When MgZnPt2O6 (R3) is calculated with DFT-PBEsol, the polycrystalline longitudinal elastic wave velocity vl is 5.898 km s⁻¹, the transverse acoustic velocity vT in polycrystalline form is 3.025 km s⁻¹ and the elastic-constant Debye temperature TD is 460.7 K.

When L12 NbRu3 is calculated with MACE-MPA-0 (machine-learned potential), the polycrystalline longitudinal elastic wave velocity vl is 5.893 km s⁻¹, the transverse acoustic velocity vT in polycrystalline form is 3.002 km s⁻¹ and the elastic-constant Debye temperature TD is 405.4 K.

We ran MACE-MPA-0 (machine-learned potential) on Zr6PtAg (Pm-3, No. 200) and found that its polycrystalline longitudinal elastic wave velocity vl is 4.389 km s⁻¹, its transverse acoustic velocity vT in polycrystalline form is 1.943 km s⁻¹ and its elastic-constant Debye temperature TD is 237.8 K.

When ZrTiIr (Imma, No. 74) is calculated with DFT-PBEsol, the polycrystalline longitudinal elastic wave velocity vl is 5.249 km s⁻¹, the transverse acoustic velocity vT in polycrystalline form is 2.727 km s⁻¹ and the elastic-constant Debye temperature TD is 352.9 K.